Simulation summary

wurtzite AlN in P63mc (-1% biaxial strain in the (0001) plane) was studied in LAK, where its hole effective mass (harmonic mean over directions) equals 0.722 m_e, its strain-induced change in total energy equals 3.648 meV atom⁻¹ and its mean in-plane normal stress in the tension-positive convention equals -5.227 GPa. Within GGA-PBEsol, CdP2O6 in P-31m (remark: doubtful) is found to have a hole effective mass (harmonic mean over directions) of 1.357 m_e. Mg3Zn5Te8 in Pmm2 (Pmm2 order with 54% unlike pairs) was studied in GGA-PBE, where its hole effective mass (harmonic mean over directions) equals 0.264 m_e. Within DFT-LDA, a 2D slab of ordered GaSe$_{0.5}$S$_{0.5}$ is found to have a hole effective mass (harmonic mean over directions) of 4.316 m_e. Li8 O6 Pb1 in R$\bar{3}$, no. 148 was studied in GGA-PBEsol (remark: doubtful), where its hole effective mass (harmonic mean over directions) equals 1.523 m_e. ordered Sc$_{0.5}$In$_{0.5}$N in R$\bar{3}$m, no. 166 (sheared by +3.6% between the [0001] and [1$\bar{1}$00] axes) was studied in GGA-PBEsol (remark: doubtful), where its hole effective mass (harmonic mean over directions) equals 0.401 m_e. AlGaO3 in R-3 (+3% biaxial strain in the (0001) plane) was studied in GGA-PBEsol (remark: doubtful), where its hole effective mass (harmonic mean over directions) equals 1.504 m_e and its strain-induced change in total energy equals 24.13 meV atom⁻¹. N2 Si1 Zn1 in R$\bar{3}$m, no. 166 was studied in PBE+D3+U, where its hole effective mass (harmonic mean over directions) equals 0.716 m_e. Within GGA-PBEsol, CaHgZnTe3 in P3m1 is found to have a hole effective mass (harmonic mean over directions) of 0.279 m_e. Within RPBE, ZnGeN2 in R-3m (-2.4% biaxial strain in the (0001) plane) (remark: doubtful) is found to have a hole effective mass (harmonic mean over directions) of 0.629 m_e. Within PW91, perovskite KMgF$_{3}$ (at a pressure of 6 GPa) (remark: doubtful) is found to have a hole effective mass (harmonic mean over directions) of 2.356 m_e. Ge1 Hf1 Ni1 in F$\bar{4}$3m, no. 216 was studied in WC, where its hole effective mass (harmonic mean over directions) equals 0.535 m_e. Within GLLB-SC, rutile SnO2 in P42/mnm (at 8 GPa) is found to have a hole effective mass (harmonic mean over directions) of 1.701 m_e. GeZrO4 in P21/m (+2% uniaxial strain along [010]) was studied in GGA-PBEsol (remark: doubtful), where its hole effective mass (harmonic mean over directions) equals 2.857 m_e. Within PBE+D3(BJ), CuC$_{5}$N$_{3}$H$_{4}$S in P2$_{1}$, no. 4 (+0.5% (001) biaxial strain) (remark: doubtful) is found to have a hole effective mass (harmonic mean over directions) of 1.764 m_e. Within rSCAN, S4 Se3 Te1 W4 in Pm, no. 6 is found to have a hole effective mass (harmonic mean over directions) of 0.814 m_e.